Calculated properties

Task: estimate the AM05+SOC result for Na2InGaSe4 (I-4) (remark: doubtful: it includes the strain energy of another functional's geometry).
Answer: ΔE_mix vs. I-42d NaGaSe2 and I-42d NaInSe2 1.513 meV atom⁻¹